Simulation summary

Ag1 Ca2 Pd3 Sn4 (P$\bar{4}$m2) | r2SCAN | (ρλ)_max (worst transport axis) 23.9 ×10⁻¹⁶ Ω m²
Ca12 Cu6 Mg1 (Im$\bar{3}$) | r2SCAN | absorptive part of the interband relative permittivity at 0.5 eV 98 | absorptive part of the interband relative permittivity at 0.75 eV 56 | absorptive part of the interband relative permittivity at 1 eV 25 | absorptive part of the interband relative permittivity at 1.25 eV 14 | absorptive part of the interband relative permittivity at 1.5 eV 9.9 | absorptive part of the interband relative permittivity at 2 eV 7.3
N12 O1 P6 Zn4 (I$\bar{4}$3m), point defect V$_{O}^{×}$, O-rich | r2SCAN | ΔE$_f$ without atomic relaxation 4.86 eV | change in total magnetization 0.0 μB
2H-niobium ditelluride | rev-vdW-DF2 | density ρ 7.18 g/cc | decomposition energy (negative if stable) 32 meV/atom | electronic DOS g(E$_F$) 1.17 per eV per atom; vs experimental value: NbTe2 (hexagonal): density = 7.6 g/cm³ (298 K)
Mg2 Pd5 Sb1 (Pbam) | r2SCAN | Fermi-level DOS projected onto Pd 4d orbitals (per eV per Pd atom) 0.29 | Fermi-level DOS projected onto Sb 5s orbitals (per eV per Sb atom) 0.12 | Fermi-level DOS projected onto Sb 5p orbitals (per eV per Sb atom) 0.45
Al2 In3 Sr3 (Cmcm) | r2SCAN | unscreened Drude plasma energy 2.58 eV | smallest principal value of unscreened ħω_p 1.73 eV | lowest plasmon excitation energy 11.14 eV | solar absorptance at zero transmittance 44 % | fraction of daylight transmitted by a 10-nm-thick film 19 % | hyperbolic window width 0.00 eV
Ag1 Ca1 Si2 Zn1 (I$\bar{4}$m2) | r2SCAN | unit-cell parameter a 4.190 angstrom | cell parameter along the c axis 10.48 angstrom | density ρ 4.865 g/cc | average nearest-neighbour interatomic distance 2.583 angstrom | minimum distance from Ca to its nearest neighbors 3.180 angstrom | distance from Ca to its farthest first-shell neighbor 3.354 angstrom
Li3AuO3 (P42/mnm) | r2SCAN | elastic modulus c$_{11}$ 128 GPa | elastic modulus c$_{12}$ 54.2 GPa | elastic modulus c$_{13}$ 63.9 GPa | elastic modulus c$_{33}$ 119 GPa | elastic modulus c$_{44}$ 32.7 GPa | elastic modulus c$_{66}$ 50.7 GPa
Fe2 Ge3 Mn3 O12 (Ia$\bar{3}$d) | r2SCAN+U | electric field gradient V$_{zz}$ at Ge -4.72 ×10²¹ V/m² | asymmetry parameter η of the Ge EFG tensor 0.00 | Ge quadrupolar coupling magnitude 22.4 MHz | highest nuclear quadrupole resonance frequency of germanium 3.73 MHz | electric field gradient V$_{zz}$ at O 8.36 ×10²¹ V/m² | asymmetry parameter η of the O EFG tensor 0.22
amorphous Si54N46 at 2.952 g/cm³ | r2SCAN+rVV10 (remark: a learned potential made the glass) | constant-volume specific heat (harmonic approximation, 100 K) 0.182 J/(g K) | constant-volume specific heat (harmonic approximation, 150 K) 0.339 J/(g K) | constant-volume specific heat (harmonic approximation, 200 K) 0.479 J/(g K) | constant-volume specific heat (harmonic approximation, 250 K) 0.598 J/(g K) | constant-volume specific heat (harmonic approximation, 300 K) 0.696 J/(g K) | constant-volume specific heat (harmonic approximation, 400 K) 0.836 J/(g K)
orthorhombic lead zirconate, +1% biaxial strain in the (001) plane | r2SCAN+rVV10 | hole conductivity effective mass (directional harmonic mean) 0.697 m_0
Fe1 Sb2 Zr6 (P$\bar{6}$2m), (0001) surface plane, Zr$_3$Sb$_2$ termination above Zr$_3$Fe | r2SCAN | E$_{vac}$ − E$_F$ 3.97 eV
Ag1 Na1 Po1 (P4/nmm) | r2SCAN+rVV10 | electric field gradient V$_{zz}$ at Na 0.25 ×10²¹ V/m² | asymmetry parameter η of the Na EFG tensor 0.00 | Na quadrupolar coupling magnitude 0.631 MHz | highest nuclear quadrupole resonance frequency of sodium 0.315 MHz | electric field gradient V$_{zz}$ at Ag -1.57 ×10²¹ V/m² | asymmetry parameter η of the Ag EFG tensor 0.00
H1 Mn1 Ni1 O3 (Cmc2$_1$) | r2SCAN+U | hydrostatic pressure coefficient of the energy gap 6.6 meV/GPa | calculated hydrostatic deformation potential of the gap (dE_g/dlnV) -0.95 eV | calculated direct band gap deformation potential ∂E$_g$,dir/∂ln V -1.16 eV | fractional change in magnetic moment per fractional change in volume 0.16 | B 143 GPa
Al1 Co1 Ti1 (Pnma) | r2SCAN | real dielectric function ε$_1$(633 nm) -2.2 | ε″(633 nm) 29
Al1 Cd2 Cu1 Te4 (I$\bar{4}$2m) | r2SCAN+rVV10 | phonon thermal conductivity κ$_{ph}$ in the direction where it is highest, from the Boltzmann equation with r2SCAN at 300 K 4.55 W/(m K)